Compound, Symmetry, Functional, Remark, Result
CuZrF6, I4/m, r²SCAN+rVV10, the magnetic order is undecided, total spin moment per formula unit 0.00 μB
Fe4ZnB4, Pmmn, r2SCAN meta-GGA, -, total magnetization per formula unit 7.59 Bohr magnetons
Sr2Mn3O8, R-3m, r2SCAN meta-GGA, the magnetic order is undecided, total spin moment 0.00 μB per formula unit
Rb2FeAuF6, C2/m, r²SCAN+U, -, magnetic moment 0.00 μB per formula unit